Computed values

With r2SCAN meta-GGA, we obtain for HfTi₃Al₃ intermetallic (space group P6₃/m) an absorption of a small sphere in water (400 to 700 nm) of 12 μm²/μm³ and an absorption of a small sphere in water (700 to 1350 nm) of 4.2 μm²/μm³. With r2SCAN meta-GGA, we obtain for TiVFe₂ intermetallic (space group Fm3̄m) an absorption of a small sphere in water (400 to 700 nm) of 13 μm²/μm³ and an absorption of a small sphere in water (700 to 1350 nm) of 5.3 μm²/μm³. With r²SCAN+rVV10, we obtain for Ag2 Ge1 Te4 (space group I4̄2m) an absorption of a small sphere in water (400 to 700 nm) of 19 μm²/μm³ and an absorption of a small sphere in water (700 to 1350 nm) of 14 μm²/μm³. With r2SCAN meta-GGA, we obtain for the tantalum platinum nitride Ta₃PtN (space group P2₁/m) an absorption of a small sphere in water (400 to 700 nm) of 11 μm²/μm³ and an absorption of a small sphere in water (700 to 1350 nm) of 4.7 μm²/μm³. With r²SCAN+rVV10, we obtain for CuIn2AsSe2 (space group I-4m2) an absorption of a small sphere in water (400 to 700 nm) of 7.5 μm²/μm³ and an absorption of a small sphere in water (700 to 1350 nm) of 3.0 μm²/μm³. With r2SCAN meta-GGA, we obtain for Pd₄Pt₃Cu₂ intermetallic (space group C2/m) an absorption of a small sphere in water (400 to 700 nm) of 15 μm²/μm³ and an absorption of a small sphere in water (700 to 1350 nm) of 3.1 μm²/μm³. Calculations on V2CoB2 (space group P4/mbm) with r2SCAN meta-GGA yield an absorption of a small sphere in water (400 to 700 nm) of 11 μm²/μm³ and an absorption of a small sphere in water (700 to 1350 nm) of 3.8 μm²/μm³. Calculations on La₂Rh₄InSn₃ intermetallic (space group P4̄m2) with r2SCAN meta-GGA yield an absorption of a small sphere in water (400 to 700 nm) of 21 μm²/μm³ and an absorption of a small sphere in water (700 to 1350 nm) of 7.4 μm²/μm³. Calculations on Ta3Rh2Ir (space group P4/mmm) with r2SCAN meta-GGA yield an absorption of a small sphere in water (400 to 700 nm) of 10 μm²/μm³ and an absorption of a small sphere in water (700 to 1350 nm) of 6.9 μm²/μm³. With r2SCAN meta-GGA, we obtain for As1 S1 Sm1 (space group Pnma) an absorption of a small sphere in water (400 to 700 nm) of 13 μm²/μm³ and an absorption of a small sphere in water (700 to 1350 nm) of 3.6 μm²/μm³. Calculations on the lithium scandium tin oxide LiSc₂SnO (space group P4/mmm) with r2SCAN meta-GGA yield an absorption of a small sphere in water (400 to 700 nm) of 14 μm²/μm³ and an absorption of a small sphere in water (700 to 1350 nm) of 6.9 μm²/μm³. Calculations on CaCuSn₂ intermetallic (space group Immm) with r2SCAN meta-GGA yield an absorption of a small sphere in water (400 to 700 nm) of 16 μm²/μm³ and an absorption of a small sphere in water (700 to 1350 nm) of 4.9 μm²/μm³. With r2SCAN meta-GGA, we obtain for V₂CrAl intermetallic (space group P4/mmm) an absorption of a small sphere in water (400 to 700 nm) of 7.9 μm²/μm³ and an absorption of a small sphere in water (700 to 1350 nm) of 2.9 μm²/μm³. With r2SCAN meta-GGA, we obtain for BaCaSn4 (space group F-43m) an absorption of a small sphere in water (400 to 700 nm) of 21 μm²/μm³ and an absorption of a small sphere in water (700 to 1350 nm) of 2.3 μm²/μm³. Calculations on NbPdCu₂ intermetallic (space group Pmmn) with r2SCAN meta-GGA yield an absorption of a small sphere in water (400 to 700 nm) of 12 μm²/μm³ and an absorption of a small sphere in water (700 to 1350 nm) of 3.7 μm²/μm³. With r2SCAN meta-GGA, we obtain for C1 Nb3 S3 (space group P2₁/m) an absorption of a small sphere in water (400 to 700 nm) of 17 μm²/μm³ and an absorption of a small sphere in water (700 to 1350 nm) of 4.3 μm²/μm³. Calculations on ZrCr₂Al₄ intermetallic (space group I4/mmm) with r2SCAN meta-GGA yield an absorption of a small sphere in water (400 to 700 nm) of 10 μm²/μm³ and an absorption of a small sphere in water (700 to 1350 nm) of 4.2 μm²/μm³. With r2SCAN meta-GGA, we obtain for YSc2Ni2 (space group P4/mbm) an absorption of a small sphere in water (400 to 700 nm) of 17 μm²/μm³ and an absorption of a small sphere in water (700 to 1350 nm) of 4.9 μm²/μm³. Calculations on ScMgRh4Al2 (space group P4/mmm) with r2SCAN meta-GGA yield an absorption of a small sphere in water (400 to 700 nm) of 18 μm²/μm³ and an absorption of a small sphere in water (700 to 1350 nm) of 5.7 μm²/μm³. Calculations on Y3In (space group Pm-3m) with r2SCAN meta-GGA yield an absorption of a small sphere in water (400 to 700 nm) of 26 μm²/μm³ and an absorption of a small sphere in water (700 to 1350 nm) of 4.3 μm²/μm³. With r2SCAN meta-GGA, we obtain for In₄GaSn intermetallic (space group P4/mmm) an absorption of a small sphere in water (400 to 700 nm) of 4.1 μm²/μm³ and an absorption of a small sphere in water (700 to 1350 nm) of 0.84 μm²/μm³. With r2SCAN meta-GGA, we obtain for D019 Ti₃In (space group P6₃/mmc) an absorption of a small sphere in water (400 to 700 nm) of 15 μm²/μm³ and an absorption of a small sphere in water (700 to 1350 nm) of 5.7 μm²/μm³. Calculations on RuPdZnGa intermetallic (space group Pmmm) with r2SCAN meta-GGA yield an absorption of a small sphere in water (400 to 700 nm) of 16 μm²/μm³ and an absorption of a small sphere in water (700 to 1350 nm) of 5.9 μm²/μm³. Calculations on Sc₃RuGa₂ intermetallic (space group P4/mmm) with r2SCAN meta-GGA yield an absorption of a small sphere in water (400 to 700 nm) of 12 μm²/μm³ and an absorption of a small sphere in water (700 to 1350 nm) of 3.4 μm²/μm³.